Computed values

## NaMgCd₃InO₆ (C2), v_O center
the study of a defect in HSE06 (with r2SCAN's lattice and size correction) results
EC − ED (HSE06): 0.09 eV